Q: What does r2SCAN+U give for Sr2YMn2O7 [P21/m]?
A: The energy above hull is 15 meV/atom, the states at Fermi level is 0.08 per eV per atom, the unenhanced Sommerfeld coefficient is 2.2 mJ/(mol K²) and the density is 5.54 g/cm³.

In experiments on TaAl (phase not stated), the formation enthalpy is -19.2 kcal/mol (298 K).
Q: What does DFT-r2SCAN give for TaAl [Cmcm]?
A: The energy above hull is 75 meV/atom, the cohesive energy is 6.03 eV/atom, the states at Fermi level is 0.47 per eV per atom, the unenhanced Sommerfeld coefficient is 2.24 mJ/(mol K²), the density is 10.44 g/cm³ and the formation energy with spin-orbit coupling is -0.262 eV/atom.

Task: estimate the DFT-r2SCAN result for CuInGa [F-43m].
Answer: energy above hull 37 meV/atom, cohesive energy 3.10 eV/atom, states at Fermi level 0.31 per eV per atom, unenhanced Sommerfeld coefficient 2.19 mJ/(mol K²) and density 7.46 g/cm³

Task: estimate the DFT-r2SCAN result for Sc3CoGa5 [Amm2].
Answer: energy above hull 49 meV/atom, cohesive energy 4.05 eV/atom, states at Fermi level 0.22 per eV per atom, unenhanced Sommerfeld coefficient 4.68 mJ/(mol K²) and density 5.92 g/cm³

Q: What does DFT-r2SCAN give for TbMn2 [Cmcm]?
A: The energy above hull is 10 meV/atom, the states at Fermi level is 0.82 per eV per atom, the unenhanced Sommerfeld coefficient is 5.79 mJ/(mol K²), the density is 7.57 g/cm³ and the net moment without 4f moments is 0.02 μB per formula unit.

Q: What does r2SCAN+rVV10 give for Ba4BiTe3 [Pm-3m]?
A: The energy above hull is 94 meV/atom, the cohesive energy is 4.14 eV/atom, the states at Fermi level is 0.39 per eV per atom, the unenhanced Sommerfeld coefficient is 7.28 mJ/(mol K²), the density is 5.42 g/cm³ and the formation energy with spin-orbit coupling is -1.793 eV/atom.

Q: What does DFT-r2SCAN give for Y5Te [P4/mmm]?
A: The energy above hull is 109 meV/atom, the cohesive energy is 4.23 eV/atom, the states at Fermi level is 0.82 per eV per atom, the unenhanced Sommerfeld coefficient is 11.64 mJ/(mol K²), the density is 5.09 g/cm³ and the formation energy with spin-orbit coupling is -0.415 eV/atom.

Task: estimate the DFT-r2SCAN result for ScHfCo10 [Pmmm].
Answer: energy above hull 68 meV/atom, cohesive energy 4.89 eV/atom, states at Fermi level 0.86 per eV per atom, unenhanced Sommerfeld coefficient 24.2 mJ/(mol K²), density 8.75 g/cm³ and formation energy with spin-orbit coupling -0.086 eV/atom

Task: estimate the DFT-r2SCAN result for FeCoCuGe2 [Pmma].
Answer: energy above hull 83 meV/atom, cohesive energy 4.22 eV/atom, states at Fermi level 0.27 per eV per atom, unenhanced Sommerfeld coefficient 3.20 mJ/(mol K²) and density 8.17 g/cm³

Task: estimate the DFT-r2SCAN result for ScHf2Ni4Ge2Si2 [Immm].
Answer: energy above hull 0.0 meV/atom, cohesive energy 5.60 eV/atom, states at Fermi level 0.57 per eV per atom, unenhanced Sommerfeld coefficient 14.6 mJ/(mol K²), density 8.83 g/cm³ and formation energy with spin-orbit coupling -0.836 eV/atom

Q: What does DFT-r2SCAN give for La3NiRh6Pt2 [R-3m]?
A: The energy above hull is 44 meV/atom, the cohesive energy is 5.68 eV/atom, the states at Fermi level is 0.53 per eV per atom, the unenhanced Sommerfeld coefficient is 14.9 mJ/(mol K²), the density is 11.41 g/cm³ and the formation energy with spin-orbit coupling is -0.635 eV/atom.

Q: What does DFT-r2SCAN give for La6Ir3Pd [P21/m]?
A: The energy above hull is 3 meV/atom, the cohesive energy is 5.65 eV/atom, the states at Fermi level is 0.63 per eV per atom, the unenhanced Sommerfeld coefficient is 14.8 mJ/(mol K²), the density is 8.55 g/cm³ and the formation energy with spin-orbit coupling is -0.722 eV/atom.

Task: estimate the DFT-r2SCAN result for YAg2CuF8 [P-1].
Answer: energy above hull 68 meV/atom, cohesive energy 4.16 eV/atom, states at Fermi level 0.35 per eV per atom, unenhanced Sommerfeld coefficient 10.0 mJ/(mol K²) and density 5.32 g/cm³

Q: What does DFT-r2SCAN give for TaVGeC [P-6m2]?
A: The energy above hull is 30 meV/atom, the cohesive energy is 6.54 eV/atom, the states at Fermi level is 0.39 per eV per atom, the unenhanced Sommerfeld coefficient is 3.68 mJ/(mol K²), the density is 10.11 g/cm³ and the formation energy with spin-orbit coupling is -0.514 eV/atom.

Q: What does DFT-r2SCAN give for Ni2RhGa3 [P4/mmm]?
A: The energy above hull is 41 meV/atom, the cohesive energy is 4.35 eV/atom, the states at Fermi level is 0.34 per eV per atom, the unenhanced Sommerfeld coefficient is 4.74 mJ/(mol K²) and the density is 9.53 g/cm³.

Task: estimate the DFT-r2SCAN result for SrRh2Ga2 [I4/mmm].
Answer: energy above hull 0.0 meV/atom, cohesive energy 4.43 eV/atom, states at Fermi level 0.26 per eV per atom, unenhanced Sommerfeld coefficient 3.05 mJ/(mol K²) and density 7.47 g/cm³

Task: estimate the DFT-r2SCAN result for Ta4Ga2CN [P-3m1].
Answer: energy above hull 89 meV/atom, cohesive energy 6.86 eV/atom, states at Fermi level 0.28 per eV per atom, unenhanced Sommerfeld coefficient 5.28 mJ/(mol K²), density 13.29 g/cm³ and formation energy with spin-orbit coupling -0.622 eV/atom

Q: What does DFT-r2SCAN give for Sc6GeS4 [Cmcm]?
A: The energy above hull is 14 meV/atom, the cohesive energy is 5.38 eV/atom, the states at Fermi level is 0.48 per eV per atom, the unenhanced Sommerfeld coefficient is 12.5 mJ/(mol K²) and the density is 3.79 g/cm³.

Q: What does DFT-r2SCAN give for CoGaGe2 [Cmcm]?
A: The energy above hull is 167 meV/atom, the cohesive energy is 3.77 eV/atom, the states at Fermi level is 0.32 per eV per atom, the unenhanced Sommerfeld coefficient is 3.04 mJ/(mol K²) and the density is 7.65 g/cm³.

Task: estimate the DFT-r2SCAN result for Sr2Ni4Sb3As [P-4m2].
Answer: energy above hull 32 meV/atom, cohesive energy 3.86 eV/atom, states at Fermi level 0.58 per eV per atom, unenhanced Sommerfeld coefficient 13.6 mJ/(mol K²), density 7.11 g/cm³ and formation energy with spin-orbit coupling -0.592 eV/atom

Task: estimate the DFT-r2SCAN result for Y2ZnInAl [P21/m].
Answer: energy above hull 92 meV/atom, cohesive energy 3.62 eV/atom, states at Fermi level 0.53 per eV per atom, unenhanced Sommerfeld coefficient 6.30 mJ/(mol K²) and density 5.43 g/cm³

Q: What does DFT-r2SCAN give for NiIr2Cu [I-4m2]?
A: The energy above hull is 68 meV/atom, the cohesive energy is 5.64 eV/atom, the states at Fermi level is 0.92 per eV per atom, the unenhanced Sommerfeld coefficient is 8.64 mJ/(mol K²), the density is 16.62 g/cm³ and the formation energy with spin-orbit coupling is 0.045 eV/atom.

Q: What does DFT-r2SCAN give for dihafnium selenide (Hf2Se) [P63/mmc]?
A: The energy above hull is 0.0 meV/atom, the cohesive energy is 6.02 eV/atom, the states at Fermi level is 0.35 per eV per atom, the unenhanced Sommerfeld coefficient is 2.49 mJ/(mol K²), the density is 11.56 g/cm³ and the formation energy with spin-orbit coupling is -0.931 eV/atom.

Q: What does DFT-r2SCAN give for Li2UZr2S6 [C2/m]?
A: The energy above hull is 50 meV/atom, the cohesive energy is 5.19 eV/atom, the states at Fermi level is 0.35 per eV per atom, the unenhanced Sommerfeld coefficient is 8.9 mJ/(mol K²), the density is 4.57 g/cm³ and the formation energy with spin-orbit coupling is -1.759 eV/atom.

Q: What does DFT-r2SCAN give for Ca2IrO4 [I41/acd]?
A: The energy above hull is 75 meV/atom, the cohesive energy is 5.45 eV/atom, the states at Fermi level is 0.31 per eV per atom, the unenhanced Sommerfeld coefficient is 5.18 mJ/(mol K²), the density is 6.33 g/cm³ and the formation energy with spin-orbit coupling is -2.237 eV/atom.

Q: What does r2SCAN+rVV10 give for Rb3PbCe2S6 [C2/m]?
A: The energy above hull is 0.0 meV/atom, the cohesive energy is 4.49 eV/atom, the states at Fermi level is 0.90 per eV per atom, the unenhanced Sommerfeld coefficient is 25.4 mJ/(mol K²), the density is 4.46 g/cm³ and the formation energy with spin-orbit coupling is -1.741 eV/atom.

Q: What does DFT-r2SCAN give for V5Mn [Cmmm]?
A: The energy above hull is 14 meV/atom, the cohesive energy is 4.49 eV/atom, the states at Fermi level is 1.03 per eV per atom, the unenhanced Sommerfeld coefficient is 14.58 mJ/(mol K²) and the density is 6.57 g/cm³.

In the lab, ZrPt (Cmcm) shows a formation enthalpy of -190 kJ/mol.
Q: What does DFT-r2SCAN give for ZrPt [Pnma]?
A: The energy above hull is 17 meV/atom, the cohesive energy is 6.88 eV/atom, the states at Fermi level is 0.65 per eV per atom, the unenhanced Sommerfeld coefficient is 3.06 mJ/(mol K²), the density is 12.43 g/cm³ and the formation energy with spin-orbit coupling is -1.186 eV/atom.

Q: What does DFT-r2SCAN give for TiTa6Nb5 [Immm]?
A: The energy above hull is 21 meV/atom, the cohesive energy is 7.03 eV/atom, the states at Fermi level is 1.33 per eV per atom, the unenhanced Sommerfeld coefficient is 37.7 mJ/(mol K²), the density is 12.32 g/cm³ and the formation energy with spin-orbit coupling is 0.011 eV/atom.

Task: estimate the DFT-r2SCAN result for MgInGa [P-62m].
Answer: energy above hull 69 meV/atom, cohesive energy 2.39 eV/atom, states at Fermi level 0.34 per eV per atom, unenhanced Sommerfeld coefficient 2.40 mJ/(mol K²) and density 5.40 g/cm³

Q: What does DFT-r2SCAN give for Mg8Pd2Pt [Immm]?
A: The energy above hull is 32 meV/atom, the cohesive energy is 3.00 eV/atom, the states at Fermi level is 0.28 per eV per atom, the unenhanced Sommerfeld coefficient is 7.4 mJ/(mol K²), the density is 4.98 g/cm³ and the formation energy with spin-orbit coupling is -0.483 eV/atom.

Task: estimate the r2SCAN+rVV10 result for La2Te5 [Cmcm].
Answer: energy above hull 0.0 meV/atom, cohesive energy 4.42 eV/atom, states at Fermi level 0.18 per eV per atom, unenhanced Sommerfeld coefficient 2.87 mJ/(mol K²), density 6.77 g/cm³ and formation energy with spin-orbit coupling -1.416 eV/atom